## Rb3CmF8 (I4/mmm, #139)
hybrid DFT (HSE06) results
calculated E_gap: 1.12 eV

## Ba6O8Pu (Fm-3m, #225)
r2SCAN+U results
main component Vzz of the EFG tensor at Ba: 14.4 ×10²¹ V/m²
barium electric field gradient (EFG) asymmetry parameter: 0.70
Ba quadrupolar coupling constant CQ (absolute value): 81.9 MHz
highest nuclear quadrupole resonance frequency of barium: 44.2 MHz